compound  symmetry  functional  result
Mg5Se4Te  R3m  DFT (PBEsol)  volume of the conventional unit cell (hexagonal axes) 824.7 Å³; number of formula units Z 3
CoCu  Pm-3m  r²SCAN+rVV10  unit cell volume 22.03 Å³; number of atoms in the cell 2
Na2AgHg  F-43m  DFT (r2SCAN)  cell volume V (Z = 4) 352.3 Å³; volume per atom 22.02 Å³
SnGeSe2  Pmc2_1  r²SCAN+rVV10  unit-cell volume 202.4 Å³; number of formula units Z 2
TiI2F2  R3  r²SCAN+rVV10  unit cell volume (hexagonal axes, 45 atoms) 1218 Å³
Li3GdAs2  P-3m1  PBE0  volume of the unit cell (Z = 1) 105.7 Å³; volume per atom 17.62 Å³
AcPtAl  Pnma  DFT (r2SCAN)  cell volume V (12 atoms) 290.8 Å³
Ag4HgGa3(SO4)8  C2/m  r²SCANh  volume of the conventional unit cell (96 atoms) 1221 Å³; volume per atom 12.72 Å³
Tl3NbS4  P-43m  HSEsol  volume of the unit cell (Z = 1) 434.2 Å³
LiYSTe  P3m1  DFT (PBEsol)  unit-cell volume 103.2 Å³; number of formula units Z 1
Fe8Co3Au  P4/mmm  DFT (r2SCAN)  unit cell volume (12 atoms) 145.3 Å³; volume per atom 12.11 Å³
manganese monoantimonide (MnSb)  Cmcm  SevenNet-l3i5 (machine-learned potential)  unit cell volume (Z = 4) 163.0 Å³